First-principles data

When CH7NO in Pbca is calculated with r²SCAN+rVV10, the distance to the next valence band is 0.00 eV.